Within hybrid DFT (HSE06), CsCu3SSe [Cm, #8] is found to have a unit cell volume of 361.4 Å³, a number of atoms in the cell of 12 and a volume per atom of 30.11 Å³.
Within DFT (r2SCAN), Pb3GeO5 [P21, #4] is found to have a unit cell volume (18 atoms) of 310.3 Å³ and a volume per atom of 17.24 Å³.
Hg3Mg3Se5Te [P3m1, #156] was studied in DFT-PBEsol, where its unit cell volume (12 atoms) equals 343.0 Å³.
Within DFT-PBEsol, sodium titanium nickel hydride (Na2TiNiH6) [P4/mmm, #123] is found to have a unit cell volume of 92.10 Å³, a number of formula units Z of 1 and a volume per atom of 9.210 Å³.
Ti2AlN [P63/mmc] was studied in MS2, where its unit cell volume (Z = 2) equals 104.1 Å³.
Within r²SCAN+U, barium cobalt iron oxide (Ba2CoFe2O7) [P-421m, #113] is found to have a unit cell volume (24 atoms) of 391.0 Å³ and a volume per atom of 16.29 Å³.
Within MACE-MPA-0 (machine-learned potential), cobalt silver magnesium antimonide (CoAgMgSb) [Pmn21, #31] is found to have a unit cell volume of 140.2 Å³ and a number of atoms in the cell of 8.
Within DFT (r2SCAN), the Ba-Zn-Pb compound BaZnPb [P63/mmc, #194] is found to have a unit cell volume (Z = 2) of 198.2 Å³.
indium gallium nitride (InGaN2) [Pmc21, #26] was studied in DFT-PBE, where its unit cell volume equals 110.3 Å³, its number of formula units Z equals 2 and its volume per atom equals 13.79 Å³.
tin bismuth selenide (SnBiSe) [P3m1, #156] was studied in r²SCAN+rVV10, where its unit cell volume equals 181.2 Å³, its number of formula units Z equals 2 and its volume per atom equals 30.19 Å³.
K2NaBP2 [Immm] was studied in r²SCAN+rVV10, where its unit cell volume equals 325.7 Å³, its number of formula units Z equals 2 and its volume per atom equals 27.14 Å³.
Within DFT-PBEsol, lithium hydride (LiH) [R3m, #160] is found to have a unit cell volume (hexagonal axes, 12 atoms) of 96.56 Å³.
In2GaAlO6 [R3] was studied in DFT-PBEsol, where its unit cell volume (hexagonal axes) equals 319.4 Å³, its number of formula units Z equals 3 and its volume per atom equals 10.65 Å³.
Within MACE-MPA-0 (machine-learned potential), tin silicide (Sn3Si) [P-4m2, #115] is found to have a unit cell volume of 124.3 Å³ and a number of formula units Z of 1.
Within DFT (r2SCAN), the U-Mo compound UMo26 [Im-3m, #229] is found to have a unit cell volume (54 atoms) of 852.7 Å³.
Within DFT-PBE, Nd3NiAlS7 [P63] is found to have a unit cell volume (Z = 2) of 523.9 Å³.